Computed values

Compound  Symmetry  System  Method  Calculated band gap [eV]
Mo3Al5  Fmm2  -  r2SCAN  0.00
orthorhombic In3GaP2Bi2  Amm2, no. 38  in the In3GaP2Sb2 lattice  LDA  0.00
Sc4CO3  R-3m  -  r2SCAN  0.00
monoclinic Y3Au4Zn7  C2/m, no. 12  -  r2SCAN  0.00
orthorhombic Cs2AgNbS4  Fddd, no. 70  -  HSE06  3.17
tetragonal PdTiO4  I41md, no. 109  non-spin-polarized  r2SCAN  0.84
tetragonal ordered BaIn2.5Al1.5  P-4m2, no. 115  -  r2SCAN  0.00
MnTi5S10  P-3m1  -  r2SCAN+rVV10  0.00
TlOsHCl6  Cm  -  r2SCAN+rVV10  0.48
cubic Ca6PdO8  Fm-3m, no. 225  -  GW (G₀W₀@r2SCAN)  3.71
cubic UHO  F-43m, no. 216  -  HSE06  0.00
Rb2NpZrO6  Fm-3m  -  HSE06  3.57